First-principles data

compound & space group & system & functional & remark & surface energy [J/m2] \\
\hline
RbSrCl3 & Pnma & (100) surface, 7.9 Å film & SOGGA & doubtful: it includes the strain energy of another functional's geometry & 0.25 \\
orthorhombic Sc3InO2 & Pmmn & (012) surface plane & r2SCAN meta-GGA & - & 1.21 \\
tetragonal Hf3Os & I-42m & (001) surface plane & r2SCAN meta-GGA & - & 1.95 \\
tetragonal Au3Cu2Ge & P4/mmm & (110) surface plane, 4.4 Å film & HSE06 hybrid DFT & doubtful: it includes the strain energy of another functional's geometry & 0.84 \\
tetragonal InF (indium monofluoride) & P4/nmm & (101) surface plane, outermost layer F, subsurface In & r2SCAN+rVV10 & - & 0.34 \\
hexagonal lanthanum(III) hydroxide & P6_3/m & (11-20) surface plane, outermost layer 2 H, subsurface O and O & r2SCAN meta-GGA & - & 0.45 \\
orthorhombic HfSe5 & Cmcm & (041) surface plane & r2SCAN+rVV10 & - & 0.26 \\
tetragonal Y3Ge2 & P4/mbm & (001) surface plane & r2SCAN meta-GGA & - & 1.30 \\
Hg4Te3Se & Pmn21 & (100) surface & r2SCAN+rVV10 & - & 0.23 \\
tetragonal ScCoC2 & P4/nmm & (100) surface plane, 5.0 Å film & HSE06 hybrid DFT & doubtful: it includes the strain energy of another functional's geometry & 2.48 \\
BaFeRhAs2 & I-4m2 & (100) surface, 6.0 Å film & HSE12 & doubtful: it includes the strain energy of another functional's geometry & 0.12 \\
rhombohedral SrPdNiZn & R3m & (11-20) surface plane, 8.5 Å film & GGA-PBEsol & - & 1.15 \\
tetragonal MgHgSi2As4 & I-4 & (100) surface plane & r2SCAN meta-GGA & - & 0.82 \\
rhombohedral Sr4ONH2 & R-3m & (01-18) surface plane & r2SCAN+rVV10 & - & 0.30 \\
tetragonal In2GeTe4 & I-42m & (001) surface plane, outermost layer a half layer of Ge, subsurface 2 Te & r2SCAN+rVV10 & - & 0.33 \\
tetragonal FePd2Au & P4/mmm & (100) surface plane & r2SCAN meta-GGA & - & 1.69 \\